Simulation summary

otavite (CdCO3) (space group R-3c) was studied in PBE0, where its volume of the conventional unit cell (hexagonal axes) equals 348.0 Å³, its number of formula units Z equals 6 and its volume per atom equals 11.60 Å³.
monoclinic Pt4GeSi3 (space group Pm, No. 6) was studied in PBE, where its volume of the conventional unit cell equals 126.1 Å³ and its number of formula units Z equals 1.
Within PET-OMAD-S (machine-learned potential), rhombohedral K2HCl (space group R-3m, No. 166) is found to have a cell volume V (hexagonal axes) of 318.8 Å³ and a number of formula units Z of 3.
Within r²SCAN, tetragonal AcZnAsO (space group P4/nmm, No. 129) is found to have a conventional cell volume of 163.2 Å³ and a number of formula units Z of 2.
rhombohedral BaLaZnOsO6 (space group R3, No. 146) was studied in r²SCAN, where its volume of the conventional unit cell (hexagonal axes, Z = 3) equals 387.3 Å³.
triclinic Mg4Pb4Te3SSe4 (space group P1, No. 1) was studied in HSE06, where its cell volume equals 424.6 Å³ and its number of formula units Z equals 1.
Within r²SCAN, tetragonal ruthenium tantalum oxide (Ru2TaO6) (space group P4_2/mnm, No. 136) is found to have a volume of the conventional unit cell (Z = 2) of 198.0 Å³.
Within LDA, hexagonal copper tin bismuth antimonide (Cu6Sn2BiSb) (space group P-6m2, No. 187) is found to have a unit cell volume (Z = 1) of 171.9 Å³.
Within r²SCAN, trigonal Li-Au-Sn compound LiAu6Sn9 (space group P3m1, No. 156) is found to have a volume of the conventional unit cell of 381.3 Å³ and a number of formula units Z of 1.
Within PET-OMat-S (machine-learned potential), monoclinic potassium hydrogen sulfide (space group P2_1/m, No. 11) is found to have a unit cell volume (6 atoms) of 144.6 Å³.
orthorhombic scandium zinc boride (Sc2ZnB6) (space group Pmma, No. 51) was studied in r²SCAN, where its conventional cell volume equals 173.5 Å³, its number of formula units Z equals 2 and its volume per atom equals 9.640 Å³.
rhombohedral magnesium cadmium tin sulfide (Mg2CdSnS4) (space group R3m, No. 160) was studied in PET-MAD-S 1.6 (machine-learned potential), where its unit-cell volume (hexagonal axes, Z = 3) equals 480.2 Å³ and its volume per atom equals 20.01 Å³.
Within r²SCAN, monoclinic Mo-Ir-Pd compound MoIrPd (space group P2/m, No. 10) is found to have a unit-cell volume of 177.7 Å³ and a number of formula units Z of 4.
cubic Ba-Ir-Bi compound BaIr4Bi12 (space group Im-3, No. 204) was studied in r²SCAN, where its cell volume (34 atoms) equals 951.3 Å³.
monoclinic In3GaTe2Se2 (space group Cm, No. 8) was studied in PBE+D3(BJ), where its volume of the unit cell equals 501.0 Å³, its number of formula units Z equals 2 and its volume per atom equals 31.32 Å³.
Within r²SCAN, hexagonal zirconium niobium lead carbide (Zr8NbPb3C6) (space group P6_3/mcm, No. 193) is found to have a unit cell volume of 594.4 Å³ and a number of atoms in the cell of 36.